Computed values

When Al on Mg's site in Cu2MgTiS4 (I-42m) (in the growth that favours it most) is calculated with r²SCAN with HSE06 band edges (remark: further charges may be stable), the formation energy with Fermi level at valence band top (charge +1) is -0.49 eV and the formation energy with Fermi level at valence band top (charge 0) is 1.11 eV.

When SrCuScSe3 (Cmcm) (at 300 K) is calculated with r2SCAN, the lattice thermal conductivity within one 100 nm grain (a) is 2.6 W/(m K), the lattice thermal conductivity within one 100 nm grain (b) is 0.93 W/(m K) and the lattice thermal conductivity within one 100 nm grain (c) is 1.4 W/(m K).

When Pd6Ge2Sb (P-62m) is calculated with r2SCAN, the formation energy is -0.5 eV per atom.

We ran r2SCAN on Y6Au4AlGa (Fmmm) and found that its density of states within about 0.4 eV of the Fermi level is 0.527 states/eV per atom.

When a neutral silicon vacancy (VSi) (site 7 of 9) in Ge7Si9 (Cm, monoclinic) (germanium-rich, 48 atoms/cell) is calculated with vdW-DF2 (remark: doubtful: it includes the strain energy of another functional's geometry), the formation energy is 2.8 eV.

We ran MEAM (force field) on Fe3Mn (P2/m, monoclinic) and found that its volume is 12 Å³ per atom.

We ran r2SCAN on the 99Ru Mössbauer spectrum of MnRuAs6 (C2/m) and found that its isomer shift against Ru metal (Ru) is -0.34 mm/s, its quadrupole coupling (Ru) is 0.09 mm/s, its field gradient Vzz (Ru) is 1.16 ×10²¹ V/m² and its field gradient's asymmetry (Ru) is 0.41.

When indium substituting for cadmium (InCd) in CdTe2Zn (P3m1, trigonal) is calculated with DD-RSH-CAM, the transition level above valence band (+1/-1) is 1.95 eV and the transition level below conduction band (+1/-1) is 0.18 eV.

We ran r2SCAN on BaGdLiO3 (Cmcm, orthorhombic) and found that its shear modulus is 42.2 GPa, its Young's modulus is 110 GPa, its Poisson ratio is 0.31, its density is 6.42 g/cm³, its hydrostatic bulk modulus is 93.6 GPa and its universal anisotropy index is 1.9.

We ran r²SCAN+U on CaMg14MnO16 (P4/mmm, tetragonal) and found that its mean Bader charge (Ca) is 1.47 e, its mean Bader charge (Mg) is 1.74 e, its mean Bader charge (Mn) is 1.46 e and its mean Bader charge (O) is -1.71 e.

When electrons in the conduction band of Br3NbO (P-421m, tetragonal) is calculated with HSE06 + SOC (remark: The electrons are so heavy that they may hop rather than move in bands, which the calculation assumes), the Seebeck coefficient at 900 K (doping 1e+18 per cm³) is -799 μV/K, the Seebeck coefficient at 900 K (doping 1e+19 per cm³) is -601 μV/K, the Seebeck coefficient at 900 K (doping 1e+20 per cm³) is -403 μV/K and the Seebeck coefficient at 900 K (doping 1e+21 per cm³) is -212 μV/K.

We ran r²SCAN+U and HSE06 on brownmillerite Ca2FeGaO5 and found that its strongest infrared line is 313 cm-1, its strongest infrared line's intensity is 1121 km/mol, its total infrared intensity is 7331 km/mol and its highest polar longitudinal frequency is 755 cm-1.